{"formula": "CsTbZnSe3", "sg": "Cmcm", "case": "Zn on Tb's site, in the growth that favours it most", "xc": "r2SCAN+rVV10 with HSE06 band edges", "formation energy E_f of the defect with charge +1 for a Fermi level at the top of the valence band [eV]": 0.92, "formation energy E_f of the defect with charge 0 for a Fermi level at the top of the valence band [eV]": 1.17, "formation energy E_f of the defect with charge -1 for a Fermi level at the top of the valence band [eV]": 2.06}
{"formula": "stannite-type CuZn2GaSe4", "case": "Fe-on-Zn substitution (Fe_Zn), Δμ at the growth limit of lowest defect ΔHf", "xc": "r2SCAN with HSE06 band edges", "remark": "further charges may be stable", "formation energy E_f of the defect with charge +1 for a Fermi level at the top of the valence band [eV]": -0.28, "formation energy E_f of the defect with charge 0 for a Fermi level at the top of the valence band [eV]": 0.23, "formation energy E_f of the defect with charge -1 for a Fermi level at the top of the valence band [eV]": 2.02}
{"formula": "monoclinic ZrO2", "case": "H-on-O substitution (H_O), 4e site, x = 0.43, y = 0.17, z = 0.66, in the growth limit that most favours the defect", "xc": "r2SCAN with HSE06 band edges", "formation energy E_f of the defect with charge +1 for a Fermi level at the top of the valence band [eV]": -3.60, "formation energy E_f of the defect with charge 0 for a Fermi level at the top of the valence band [eV]": 1.01, "formation energy E_f of the defect with charge -1 for a Fermi level at the top of the valence band [eV]": 6.12}
{"formula": "Ag2BeSiSe4", "sg": "I-4, No. 82", "case": "Si monovacancy (V_Si), Δμ at the growth limit of lowest defect ΔHf", "xc": "r2SCAN with HSE06 band edges", "formation energy E_f of the defect with charge +2 for a Fermi level at the top of the valence band [eV]": 0.86, "formation energy E_f of the defect with charge +1 for a Fermi level at the top of the valence band [eV]": 1.40, "formation energy E_f of the defect with charge 0 for a Fermi level at the top of the valence band [eV]": 2.11, "formation energy E_f of the defect with charge -1 for a Fermi level at the top of the valence band [eV]": 3.25, "formation energy E_f of the defect with charge -3 for a Fermi level at the top of the valence band [eV]": 5.61, "formation energy E_f of the defect with charge -4 for a Fermi level at the top of the valence band [eV]": 8.07}
{"formula": "Ag2MgGeO4", "sg": "I-4, No. 82", "case": "Li-on-Mg substitution (Li_Mg), assuming phase equilibrium with the bulk decomposition products", "xc": "r2SCAN with HSE06 band edges", "remark": "further charges may be stable", "formation energy E_f of the defect with charge 0 for a Fermi level at the top of the valence band [eV]": 0.66, "formation energy E_f of the defect with charge -1 for a Fermi level at the top of the valence band [eV]": 1.67}
{"formula": "ZnO", "sg": "P6_3mc, No. 186", "case": "Li interstitial (Li_i), Δμ at the growth limit of lowest defect ΔHf", "xc": "r2SCAN with HSE06 band edges", "formation energy E_f of the defect with charge +1 for a Fermi level at the top of the valence band [eV]": -1.73, "formation energy E_f of the defect with charge 0 for a Fermi level at the top of the valence band [eV]": 0.68}
{"formula": "Cu2MgSiS4", "sg": "Pmn21", "case": "Mg on Si's site, in the growth that favours it most", "xc": "r2SCAN with HSE06 band edges", "formation energy E_f of the defect with charge 0 for a Fermi level at the top of the valence band [eV]": 3.42, "formation energy E_f of the defect with charge -1 for a Fermi level at the top of the valence band [eV]": 3.60, "formation energy E_f of the defect with charge -2 for a Fermi level at the top of the valence band [eV]": 4.24}
{"formula": "BiInSe3", "sg": "R3m, No. 160", "case": "Sn-on-Bi substitution (Sn_Bi), Δμ at the growth limit of lowest defect ΔHf", "xc": "r2SCAN+rVV10 with HSE06 band edges", "formation energy E_f of the defect with charge -1 for a Fermi level at the top of the valence band [eV]": 0.76}
{"formula": "Sb2S3", "sg": "C2/m", "case": "Al on Sb's site, site 4i at 0.13 0 0.49, in the growth that favours it most", "xc": "r2SCAN+rVV10 with HSE06 band edges", "remark": "further charges may be stable", "formation energy E_f of the defect with charge 0 for a Fermi level at the top of the valence band [eV]": 0.75, "formation energy E_f of the defect with charge -2 for a Fermi level at the top of the valence band [eV]": 3.73}
{"formula": "MgMoO4·H2O", "sg": "P-1, No. 2", "case": "N-on-O substitution (N_O), most favourable growth environment for this defect, position 2i, (x, y, z) = (0.41, 0.03, 0.22)", "xc": "r2SCAN with HSE06 band edges", "formation energy E_f of the defect with charge 0 for a Fermi level at the top of the valence band [eV]": 4.04, "formation energy E_f of the defect with charge -1 for a Fermi level at the top of the valence band [eV]": 6.35}
{"formula": "B2AsP", "sg": "P-4m2, No. 115", "case": "Si-on-B substitution (Si_B), Δμ at the growth limit of lowest defect ΔHf", "xc": "r2SCAN with HSE06 band edges", "remark": "further charges may be stable", "formation energy E_f of the defect with charge +1 for a Fermi level at the top of the valence band [eV]": 1.01, "formation energy E_f of the defect with charge 0 for a Fermi level at the top of the valence band [eV]": 2.74}
{"formula": "scheelite LuNbO4", "sg": "I4_1/a, No. 88", "case": "Lu interstitial (Lu_i), Δμ at the growth limit of lowest defect ΔHf", "xc": "r2SCAN with HSE06 band edges", "formation energy E_f of the defect with charge +3 for a Fermi level at the top of the valence band [eV]": -5.58, "formation energy E_f of the defect with charge +2 for a Fermi level at the top of the valence band [eV]": -2.13, "formation energy E_f of the defect with charge +1 for a Fermi level at the top of the valence band [eV]": 1.61}
{"formula": "Mg3BN3", "sg": "P4/mmm, No. 123", "case": "N interstitial (N_i), Δμ at the growth limit of lowest defect ΔHf", "xc": "r2SCAN with HSE06 band edges", "formation energy E_f of the defect with charge -2 for a Fermi level at the top of the valence band [eV]": 3.81, "formation energy E_f of the defect with charge -3 for a Fermi level at the top of the valence band [eV]": 4.92}
{"formula": "ordered In0.75Ga0.25P", "sg": "P-43m, No. 215", "case": "Si-on-Ga substitution (Si_Ga), Δμ at the growth limit of lowest defect ΔHf", "xc": "r2SCAN with HSE06 band edges", "formation energy E_f of the defect with charge +1 for a Fermi level at the top of the valence band [eV]": -0.76, "formation energy E_f of the defect with charge 0 for a Fermi level at the top of the valence band [eV]": 0.80}
{"formula": "Ag2ZnSiSe4", "sg": "I-4, No. 82", "case": "H interstitial (H_i), Δμ at the growth limit of lowest defect ΔHf", "xc": "r2SCAN with HSE06 band edges", "formation energy E_f of the defect with charge +1 for a Fermi level at the top of the valence band [eV]": 0.60, "formation energy E_f of the defect with charge 0 for a Fermi level at the top of the valence band [eV]": 2.45, "formation energy E_f of the defect with charge -1 for a Fermi level at the top of the valence band [eV]": 3.15}
{"formula": "KAuS5", "sg": "Ibam, No. 72", "case": "N-on-S substitution (N_S), Wyckoff 8j, (x, y, z) = (0.07, 0.16, 0), defect E_f minimized over growth conditions", "xc": "r2SCAN with HSE06 band edges", "formation energy E_f of the defect with charge +1 for a Fermi level at the top of the valence band [eV]": 1.86, "formation energy E_f of the defect with charge 0 for a Fermi level at the top of the valence band [eV]": 2.83, "formation energy E_f of the defect with charge -1 for a Fermi level at the top of the valence band [eV]": 4.41}